{"formula": "Ir₃MnO₈", "sg": "R3̄m", "xc": "PBEsol+DMFT", "maximum PM-phase persistent d-shell moment [μB]": 3.120, "maximum instantaneous local moment of a d shell [μB]": 3.304}
{"formula": "MnCoAl4", "sg": "P4/mmm", "xc": "PBEsol+DMFT", "maximum PM-phase persistent d-shell moment [μB]": 0.882, "maximum instantaneous local moment of a d shell [μB]": 2.002, "mass enhancement m*/m": 1.939}
{"formula": "amorphous Hf41Al39Si20 oxynitride with 45% N", "xc": "r²SCAN+rVV10", "remark": "a learned potential made the glass", "Cahill-Pohl minimum thermal conductivity at 300 K [W m-1 K-1]": 1.1, "κ_min (Cahill-Pohl, high-T limit) [W m-1 K-1]": 1.3, "longitudinal elastic wave speed [km/s]": 5.97, "S-wave velocity [km/s]": 3.22}
{"formula": "AgPt₂La₇", "sg": "P4/mbm", "xc": "DFT-r2SCAN", "density of states at the Fermi level with spin-orbit coupling [per eV per atom]": 1.00}
{"formula": "SrPO₃F", "sg": "P2₁/c", "case": "neutral missing Sr atom, 24-site supercell", "xc": "DFT-PBEsol", "M_tot per cell [μB]": 2, "largest local magnetic moment (spin contribution) [μB]": 0.287}
{"formula": "CrLi₅O₄", "sg": "P2/m", "xc": "DFT-HSE06", "calculated bandgap energy [eV]": 4.88}
{"formula": "CaSr₂O₂ClBr", "sg": "I4mm", "xc": "MACE-MPA-0 (machine-learned potential)", "heat of formation [eV/atom]": -2.66}
{"formula": "AlCoCu₂O₄", "sg": "P3̄m1", "xc": "DFT-r2SCAN", "magnetic moment per atom [Bohr magnetons per atom]": 0.00}
{"formula": "hurlbutite (CaBe₂P₂O₈)", "xc": "DFT-r2SCAN", "single-crystal elastic constant C44 [GPa]": 72.5, "single-crystal elastic constant C55 [GPa]": 51.1, "single-crystal elastic constant C66 [GPa]": 59.1, "single-crystal elastic constant C15 [GPa]": -4.2, "single-crystal elastic constant C25 [GPa]": -5.9, "single-crystal elastic constant C35 [GPa]": 5.7}
{"formula": "Am₂Be₂SiO₇", "sg": "P4̄2₁m", "xc": "DFT-r2SCAN", "magnitude of m_s(Am) with SOC [μB]": 5.24}
{"formula": "GaNiRuLi", "sg": "F4̄3m", "xc": "DFT-PBEsol", "calculated bandgap energy [eV]": 0.00}
{"formula": "LaScPt2Cu", "sg": "I-4m2", "xc": "DFT-r2SCAN", "EFG V_zz (La) [×10²¹ V/m²]": 8.60, "La quadrupolar asymmetry parameter η_Q": 0.00, "La NQCC (absolute value) [MHz]": 42.9, "highest La NQR frequency [MHz]": 9.18, "EFG V_zz (Sc) [×10²¹ V/m²]": 0.77, "Sc quadrupolar asymmetry parameter η_Q": 0.00}
{"formula": "Nb₃.₇₅Ta₁.₂₅Si₃", "sg": "I4/mcm", "case": "random solid solution", "xc": "DFT-r2SCAN", "V/N [Å³/atom]": 16.0}
{"formula": "Pb₂TlCl₅", "sg": "P2₁/c", "xc": "r²SCAN+rVV10", "EFG V_zz (Tl) [×10²¹ V/m²]": 5.36, "Tl quadrupolar asymmetry parameter η_Q": 0.58}
{"formula": "Al₄Ag₂Ba", "sg": "Cmmm", "xc": "DFT-r2SCAN", "EFG V_zz (Ba) [×10²¹ V/m²]": -1.99, "Ba quadrupolar asymmetry parameter η_Q": 0.75, "Ba NQCC (absolute value) [MHz]": 11.4, "highest Ba NQR frequency [MHz]": 6.19}
{"formula": "ZnMn₂", "sg": "I4/mmm", "xc": "DFT-r2SCAN", "absorptive part of the interband relative permittivity at 0.5 eV": 14, "absorptive part of the interband relative permittivity at 0.75 eV": 46, "absorptive part of the interband relative permittivity at 1 eV": 43, "absorptive part of the interband relative permittivity at 1.25 eV": 33, "absorptive part of the interband relative permittivity at 1.5 eV": 23, "absorptive part of the interband relative permittivity at 2 eV": 17}
{"formula": "Cs2PtAs", "sg": "Amm2", "xc": "r²SCAN+rVV10", "As 4p orbital occupancy per atom": 4.1, "E_F-referenced center of mass of the occupied As 4p partial DOS [eV]": -2.47}
{"formula": "GaZnAgS₃", "sg": "Cm", "xc": "DFT-r2SCAN", "powder SHG coefficient [pm/V]": 16.1, "largest second-harmonic generation d coefficient for all-parallel polarisations [pm/V]": 29.9, "Miller's ratio [pm/V]": 0.126}
{"formula": "BiYSe₃", "sg": "P2₁/m", "case": "Pm at the Bi position, at the allowed chemical potentials that minimize its formation energy", "xc": "r²SCAN+rVV10 with HSE06 band edges", "E_form at the VBM (q = +2) [eV]": 0.51, "E_form at the VBM (q = 0) [eV]": 0.12}
{"formula": "CsFe2S3", "sg": "Cmcm", "xc": "DFT-r2SCAN", "mean-field ordering temperature [K]": 1910, "paramagnetic Curie–Weiss temperature [K]": -1530, "magnon energy bandwidth [meV]": 286, "largest spin-wave velocity [km/s]": 96}
{"formula": "YZnAl", "sg": "P-6m2", "xc": "DFT-r2SCAN", "single-crystal elastic constant C11 [GPa]": 175, "single-crystal elastic constant C12 [GPa]": 34.0, "single-crystal elastic constant C13 [GPa]": 48.7, "single-crystal elastic constant C33 [GPa]": 96.2, "single-crystal elastic constant C44 [GPa]": 70.7}
{"formula": "BiAgO₂", "sg": "P2₁/m", "case": "hole transport", "xc": "r²SCAN+SOC", "maximum PF/τ at 300 K [×10¹⁰ W/(m K² s)]": 18, "maximum PF/τ at 600 K [×10¹⁰ W/(m K² s)]": 44, "maximum PF/τ at 900 K [×10¹⁰ W/(m K² s)]": 60}
{"formula": "SnCu₄Ni", "sg": "Pmmn", "xc": "DFT-HSE06", "calculated bandgap energy [eV]": 0.00}
{"formula": "Al₂GaN₃", "sg": "Cm", "case": "interstitial Al", "xc": "DFT-HSE06", "remark": "further charges may be stable", "transition level ε(−1/+1) measured from the VBM [eV]": 4.34, "transition level ε(−1/+1) measured down from the CBM [eV]": 0.35}